Calculated properties

N2 O3 Zr3 (Cmc21, no. 36) was studied in r2SCAN, where its stiffness matrix element C11 equals 290 GPa, its stiffness matrix element C12 equals 150 GPa, its stiffness matrix element C13 equals 120 GPa, its stiffness matrix element C22 equals 329 GPa, its stiffness matrix element C23 equals 102 GPa and its stiffness matrix element C33 equals 293 GPa. Ga1 Ni1 V2 (Immm, no. 71) was studied in r2SCAN, where its electric field gradient Vzz at V equals -1.31 ×10²¹ V/m², its EFG asymmetry parameter η at the V site equals 0.22, its absolute value of eQV_zz/h at the vanadium nucleus equals 1.64 MHz, its highest V NQR frequency equals 0.351 MHz, its electric field gradient Vzz at Ni equals -3.71 ×10²¹ V/m² and its EFG asymmetry parameter η at the Ni site equals 0.81. BaPbMnSe3 (Cmcm) was studied in r²SCAN+rVV10, where its effective mass of electrons equals 0.70 mₑ. F5 O2 Y3 (Pnma, no. 62) was studied in r2SCAN, where its Pugh ratio (K/G) equals 2.10, its longitudinal wave speed cL equals 5.95 km s⁻¹, its vt equals 3.21 km s⁻¹, its average acoustic velocity equals 3.59 km s⁻¹, its ΘD equals 454 K and its minimum phonon thermal conductivity equals 1.2 W/m-K. Within r2SCAN, Sc4Ni2CuGa (R-3m) is found to have a Sc 3d electron count per atom (filled states) of 1.9, a DOS-weighted average of E − EF over occupied Sc 3d states of -2.04 eV, a Ni 3d electron count per atom (filled states) of 8.9, a DOS-weighted average of E − EF over occupied Ni 3d states of -1.98 eV, a Cu 3d electron count per atom (filled states) of 9.7 and a DOS-weighted average of E − EF over occupied Cu 3d states of -3.54 eV. As2 Na2 S6 Sn1 (P-3, no. 147) was studied in r²SCAN+rVV10, where its bulk modulus B0 equals 38 GPa. tetra-auricupride (AuCu) was studied in r2SCAN, where its lowest optical-branch frequency at the BZ center (negative for an imaginary mode) equals 142.9 cm^-1. Within r2SCAN, Ga2 Lu1 Sr1 Zn2 (P-3m1, no. 164) is found to have a cell volume per atom of 21.6 A^3/atom. Sr2Pd4Al5 (Pnma) was studied in r2SCAN, where its Sr 4d partial density of states at the Fermi level per eV per Sr atom equals 0.35, its Pd 4d partial density of states at the Fermi level per eV per Pd atom equals 0.15 and its Al 3p partial density of states at the Fermi level per eV per Al atom equals 0.33. Ni6Rh5Pt (Immm) was studied in r2SCAN, where its Pt magnetic moment equals 0.40 μB. Within r2SCAN, N1 Pd1 Pt1 Sr2 (P4/mmm, no. 123) is found to have a color coordinate L* of 78, a redness (a*) of -1, a b* of 2 and a colour coordinate C* (CIELAB) of 2. Pd3 Si1 (C2/m, no. 12) was studied in r2SCAN, where its calculated energy gap equals 0.00 eV.